DFT results

r2SCAN+rVV10 run on Ag₂CuAlTe₄ (silver copper aluminum telluride) in I4̄, tetragonal finished: enthalpy of formation = -0.17 eV per atom